{"compound": "ScTaC2", "space_group": "R3m", "method": "r2SCAN", "E_f [eV atom⁻¹]": -0.47}
{"compound": "tetragonal EuZn2Ge2", "space_group": "P4/nmm", "method": "r2SCAN", "volume dependence of the magnetic moment, ∂ln m/∂ln V": 0.02, "hydrostatic bulk modulus [GPa]": 70.2}
{"compound": "SiGe (Ge content 12.5%)/SiGe (Ge content 34.375%) interface, pseudomorphic on Si(001)", "method": "HSE06 + spin-orbit coupling", "CBO (Si0.65625Ge0.34375 relative to Si0.875Ge0.125) [eV]": 0.080, "VBO (Si0.875Ge0.125 relative to Si0.65625Ge0.34375) [eV]": -0.227, "calculated bandgap of Si0.875Ge0.125 [eV]": 1.022, "calculated bandgap of Si0.65625Ge0.34375 [eV]": 0.875}
{"compound": "rhombohedral Sr3DyRhO6", "space_group": "R-3c", "method": "r2SCAN", "mean force-constant self-term for Sr [N/m]": 119, "mean force-constant self-term for Dy [N/m]": 300, "mean force-constant self-term for Rh [N/m]": 488, "mean force-constant self-term for O [N/m]": 157}